DFT results

Calculations on CsRbKIrBr6 [No. 216] with MS-PBEl yield a conventional cell volume of 1500 Å³ and a number of formula units Z of 4.
Calculations on Zn2InGaAl2O8 [No. 6] with DFT-PBE yield a conventional cell volume of 154.7 Å³ and a number of atoms in the cell of 14.
With PET-MAD-S 1.6 (machine-learned potential), we obtain for Cs2KRbAs6 [No. 42] a conventional cell volume (40 atoms) of 1491 Å³.
Calculations on SrSn6 [No. 166] with r²SCAN+rVV10 yield a conventional cell volume (hexagonal axes, Z = 3) of 714.2 Å³.